First-principles data

Q: What does r2SCAN give for B2 LiTl?
A: The imaginary part of the interband dielectric function at 3 eV is 0.79 and the imaginary part of the interband dielectric function at 5 eV is 4.6.